First-principles data

Within PBE0, B-site C next to B-site Al in h-boron nitride (P6_3/mmc) (remark: some electrons of Al_B–C_B(-2) may be the host's own; the host may rearrange around Al_B–C_B(-2)) is found to have a (-/2-) CTL above the VBM of 5.85 eV.
Within r²SCAN with HSE06 band edges, antisite Zn on the Ge sublattice in stannite-type CZGeS (remark: further charges may be stable) is found to have a (-/2-) CTL above the VBM of 1.06 eV and a (-/2-) CTL below the CBM of 0.58 eV.
Within r²SCAN with HSE06 band edges, Si on Ga's site in HgGa4P4Se (R3m) (site 3a at 0 0 0.8) is found to have a (+/0) CTL above the VBM of 1.62 eV and a (+/0) CTL below the CBM of 0.01 eV.
Se on As's site in ZrCuSiAs-type LaZnAsO (P4/nmm) was studied in HSE06, where its (+/0) CTL above the VBM equals 1.31 eV and its (+/0) CTL below the CBM equals 0.00 eV.
Se-site As in rhombohedral Ga7Se10 (R32) (Wyck. 18f, x/a = 0.03, y/b = 0.47, z/c = 0.39) was studied in DD-RSH-CAM (remark: further charges may be stable), where its (+/-) CTL above the VBM equals 0.80 eV and its (+/-) CTL below the CBM equals 2.20 eV.
Within HSE06, an O vacancy in rhombohedral Al7GaO12 (R-3) (Wyck. 18f, x/a = 0.0, y/b = 0.16, z/c = 0.25) (remark: further charges may be stable) is found to have a (2+/+) CTL above the VBM of 3.45 eV, a (2+/+) CTL below the CBM of 4.01 eV, a (+/0) CTL above the VBM of 3.92 eV, a (+/0) CTL below the CBM of 3.53 eV, a (0/2-) CTL above the VBM of 7.16 eV and a (0/2-) CTL below the CBM of 0.29 eV.
Within HSE06, Ti-site Ta in orthorhombic perovskite barium metatitanate (remark: further charges may be stable; By its imaginary polar vibration the perfect crystal would distort at 0 K, and these numbers are for the undistorted form) is found to have a (+/0) CTL above the VBM of 3.45 eV and a (+/0) CTL below the CBM of 0.46 eV.
Interstitial O in monoclinic Zn3MgO4 (Cm) was studied in HSE06 (remark: further charges may be stable), where its (0/2-) CTL above the VBM equals 2.85 eV and its (0/2-) CTL below the CBM equals 0.23 eV.
Fe on Mg's site in MgBeS2 (I-42d) was studied in r²SCAN with HSE06 band edges (remark: further charges may be stable), where its (+/0) CTL above the VBM equals 1.39 eV, its (+/0) CTL below the CBM equals 2.79 eV, its (0/-) CTL above the VBM equals 3.52 eV and its (0/-) CTL below the CBM equals 0.66 eV.
Within HSE06, interstitial Ga in orthorhombic Ga6Ba2O11 (Pnnm) is found to have a (3+/+) CTL above the VBM of 2.80 eV, a (3+/+) CTL below the CBM of 1.74 eV, a (+/0) CTL above the VBM of 4.17 eV and a (+/0) CTL below the CBM of 0.37 eV.
Zr-site Al in rhombohedral Sr6CaZrB6O18 (R-3) was studied in DD-RSH-CAM (remark: further charges may be stable), where its (0/-) CTL above the VBM equals 2.24 eV and its (0/-) CTL below the CBM equals 6.04 eV.
A Cs vacancy in vacancy-ordered double perovskite cesium hexaiodotellurate(IV) was studied in r²SCAN+rVV10 with HSE06 band edges (remark: further charges may be stable), where its (0/-) CTL above the VBM equals 0.44 eV and its (0/-) CTL below the CBM equals 1.33 eV.